crystal; space group; method; remark; magnetic moment [μB per formula unit]
intermetallic LiYRh4; No. 216; PBEsol; -; 0.00
intermetallic Fe4CoGa2; No. 166; WC; -; 8.52
La12H(NH)(NH2)3As10; No. 1; r2SCAN+D4; -; 0.00
Al2VO4 (aluminum vanadium oxide); No. 65; r2SCAN+U; -; 0.00
Ni2AlGe3 (nickel aluminum germanide); No. 115; r2SCAN; -; 0.00
CdZn3BiSb7 (cadmium zinc bismuth antimonide); No. 4; r2SCAN+rVV10; -; 0.00
URuPN; No. 129; r2SCAN; -; 1.8
Na4FeO2F3; No. 166; r2SCAN+U; the magnetic order is undecided; 5.0
NaCoF3; Cmcm; PBE; other calculations of this phase find no net moment; 3.0
Nb2W2AlC3; P63/mmc; r2SCAN; -; 0.00
Ba2Zr2SeS5; No. 26; r2SCAN+rVV10; -; 0.00
Li2Ti3Pt2AuIn3; No. 119; HSEsol; -; 0.00
Eu3O4Cl; No. 119; r2SCAN; the magnetic order is undecided; 18.0
Hf3BeN (hafnium beryllium nitride); No. 63; r2SCAN; -; 0.00
MgCrAlO4 spinel; No. 74; optB88-vdW; other calculations of this phase find no net moment; 3.00
PtTiF7 (platinum titanium fluoride); No. 68; r2SCAN+rVV10; -; 0.00
intermetallic Gd2Ni2Sn; No. 71; r2SCAN+rVV10; -; 14.57
Ti15ReS32; Cm; r2SCAN; -; 0.00
Zr4InGa11; I4/mmm; r2SCAN; -; 0.00
CsRbAgBr3 (cesium rubidium silver bromide); No. 63; HSEsol; -; 0.00
Ta2Ni2SiP; No. 11; PBE; -; 0.00
Ba3BiO; Pm-3m; r2SCAN+rVV10; -; 0.00
LiTiAlB6 (lithium titanium aluminum boride); No. 183; r2SCAN; -; 0.00
Rb2NpF8 (rubidium neptunium fluoride); No. 139; r2SCAN; the magnetic order is undecided; 1.00
CaLa2TiO6 (calcium lanthanum titanium oxide); No. 14; r2SCAN+rVV10; -; 0.00
Ce2Ni2Zn; Immm; r2SCAN; -; 0.00
3R-copper aluminum oxide; -; PBEsol; -; 0.00
Cs2KCrCl6 (cesium potassium chromium chloride); No. 225; r2SCAN+U+rVV10; -; 0.00
intermetallic FeCo3Pt3; No. 8; HISS; another spin order may be lower; 10.66
Bi2FeInO6 (bismuth iron indium oxide); No. 146; r2SCAN; other calculations of this phase find no net moment; 4.97
InAl2P3 (indium aluminum phosphide); No. 9; r2SCAN+rVV10; -; 0.00
Ni3Ge2 (nickel germanide); No. 63; r2SCAN; -; 0.00